[HSE06 hybrid DFT] amorphous Si3N4, H on N's site, mean over sites (remark: this method missed its lab check in oxides; a learned potential made the glass; only 3 of 6 sites gave a value): vertical (Franck–Condon) +2 → +1 transition level above the VBM = 3.03 eV, E_CBM − ε_vert(+2→+1) = 1.33 eV
[HSE06 hybrid DFT] amorphous Ta2O5, Co on Ta's site, mean over sites (remark: this method missed its lab check; a learned potential made the glass): vertical (Franck–Condon) 0 → -1 transition level above the VBM = 3.09 eV, E_CBM − ε_vert(0→-1) = 1.79 eV, vertical (Franck–Condon) -1 → -2 transition level above the VBM = 2.91 eV, E_CBM − ε_vert(-1→-2) = 1.98 eV, vertical (Franck–Condon) -2 → -3 transition level above the VBM = 3.77 eV, E_CBM − ε_vert(-2→-3) = 1.12 eV
[HSE06 hybrid DFT] O₆₀Y₄₀ glass, Al replacing Y, mean across sites (remark: this method missed its lab check; a learned potential made the glass; only 1 of 6 sites gave a value): vertical (Franck–Condon) -1 → 0 transition level above the VBM = 3.30 eV, E_CBM − ε_vert(-1→0) = 1.80 eV
[HSE06 hybrid DFT] O₆₀Al₄₀ glass, Re replacing Al, mean across sites (remark: this method missed its lab check; a learned potential made the glass): vertical (Franck–Condon) +3 → +2 transition level above the VBM = 2.17 eV, E_CBM − ε_vert(+3→+2) = 3.29 eV, vertical (Franck–Condon) +2 → +1 transition level above the VBM = 3.29 eV, E_CBM − ε_vert(+2→+1) = 2.17 eV, vertical (Franck–Condon) +1 → +2 transition level above the VBM = 0.32 eV, E_CBM − ε_vert(+1→+2) = 5.14 eV